DFT results

Bi₂ScO₄Br [#123]
functional: r2SCAN meta-GGA
cell volume V: 131.7 Å³
number of formula units Z: 1

half-Heusler TiNiGe [#216]
functional: SevenNet-l3i5 (machine-learned potential)
unit cell volume: 178.0 Å³
number of formula units Z: 4
volume per atom: 14.84 Å³

Fe₅Al₆ [#71]
functional: r2SCAN meta-GGA
unit cell volume (22 atoms): 291.9 Å³

CsK2Yb(PO4)2 [P-3m1]
functional: r2SCAN meta-GGA
volume of the unit cell: 217.7 Å³
number of formula units Z: 1

MnFePtCo [#47]
functional: DFT (PBE)
conventional cell volume: 53.43 Å³
number of formula units Z: 1

Ir₃O₅ [#31]
functional: r2SCAN meta-GGA
volume of the unit cell (Z = 10): 875.2 Å³
volume per atom: 10.94 Å³

CdMg₃Zn₄Se₈ [#156]
functional: DFT (PBEsol)
unit-cell volume: 390.8 Å³
number of formula units Z: 1

B6O [R-3m]
functional: BLYP
unit cell volume (hexagonal axes, 42 atoms): 314.6 Å³